{"compound": "C17H20N2O", "space_group": "P1", "method": "r2SCAN+rVV10", "nearest-neighbour bond length d(H–N) [Å]": 1.01, "nearest-neighbour bond length d(C–H) [Å]": 1.08, "nearest-neighbour bond length d(C–O) [Å]": 1.23, "nearest-neighbour bond length d(C–N) [Å]": 1.35, "distance between nearest carbon atoms [Å]": 1.39}
{"compound": "titanium diselenide", "space_group": "R-3m", "method": "r2SCAN+rVV10", "nearest-neighbour bond length d(Ti–Se) [Å]": 2.55}
{"compound": "Li2CeSmSe4", "space_group": "P2/m", "method": "r²SCAN", "nearest-neighbour bond length d(Li–Se) [Å]": 2.87, "nearest-neighbour bond length d(Sm–Se) [Å]": 2.92, "nearest-neighbour bond length d(Ce–Se) [Å]": 2.96}
{"compound": "NaPmSe2O8", "space_group": "I-4m2", "method": "r²SCAN", "nearest-neighbour bond length d(Se–O) [Å]": 1.64, "nearest-neighbour bond length d(Pm–O) [Å]": 2.39, "nearest-neighbour bond length d(Na–O) [Å]": 2.40}
{"compound": "WNiLa3O6S3", "space_group": "P63/m", "method": "r²SCAN", "nearest-neighbour bond length d(W–O) [Å]": 1.93, "nearest-neighbour bond length d(Ni–S) [Å]": 2.33, "nearest-neighbour bond length d(La–O) [Å]": 2.45}
{"compound": "Sn2SrBa3", "space_group": "Ibam", "method": "r²SCAN", "nearest-neighbour bond length d(Sr–Sn) [Å]": 3.41, "nearest-neighbour bond length d(Ba–Sn) [Å]": 3.44}
{"compound": "indium diiodide", "space_group": "Pnna", "method": "r2SCAN+rVV10", "nearest-neighbour bond length d(In–I) [Å]": 2.73}
{"compound": "Ni12TiSi3", "space_group": "P4/mmm", "method": "r²SCAN", "distance between nearest nickel atoms [Å]": 2.44, "nearest-neighbour bond length d(Ni–Si) [Å]": 2.44, "nearest-neighbour bond length d(Ti–Ni) [Å]": 2.47}
{"compound": "Cu2V6O15", "space_group": "P-1", "method": "r2SCAN+U", "nearest-neighbour bond length d(V–O) [Å]": 1.63, "nearest-neighbour bond length d(Cu–O) [Å]": 1.83}
{"compound": "Cr8Fe3CuS16", "space_group": "P-4m2", "method": "r²SCAN", "nearest-neighbour bond length d(Fe–S) [Å]": 2.28, "nearest-neighbour bond length d(Cu–S) [Å]": 2.29, "nearest-neighbour bond length d(Cr–S) [Å]": 2.39}
{"compound": "Ag4SiO4", "space_group": "P42/n", "method": "r²SCAN", "nearest-neighbour bond length d(Si–O) [Å]": 1.64, "nearest-neighbour bond length d(Ag–O) [Å]": 2.12}
{"compound": "Y3Li4SbS8", "space_group": "R-3m", "method": "r²SCAN", "nearest-neighbour bond length d(Li–S) [Å]": 2.73, "nearest-neighbour bond length d(Y–S) [Å]": 2.73, "nearest-neighbour bond length d(Sb–S) [Å]": 2.74}
{"compound": "Na2MnPuS4", "space_group": "P2/m", "method": "r²SCAN", "nearest-neighbour bond length d(Mn–S) [Å]": 2.62, "nearest-neighbour bond length d(Pu–S) [Å]": 2.65, "nearest-neighbour bond length d(Na–S) [Å]": 2.85}
{"compound": "PdTlFr2F6", "space_group": "Fm-3m", "method": "r²SCAN", "nearest-neighbour bond length d(Pd–F) [Å]": 2.05, "nearest-neighbour bond length d(Tl–F) [Å]": 2.62, "nearest-neighbour bond length d(Fr–F) [Å]": 3.32}
{"compound": "Al2Zn12Mg5", "space_group": "C2/m", "method": "r²SCAN", "distance between nearest zinc atoms [Å]": 2.52, "nearest-neighbour bond length d(Zn–Al) [Å]": 2.62, "nearest-neighbour bond length d(Mg–Zn) [Å]": 2.78}
{"compound": "InZnNi4Hf2", "space_group": "P-3m1", "method": "r²SCAN", "nearest-neighbour bond length d(Ni–Zn) [Å]": 2.49, "nearest-neighbour bond length d(Ni–In) [Å]": 2.52, "nearest-neighbour bond length d(Hf–Ni) [Å]": 2.59}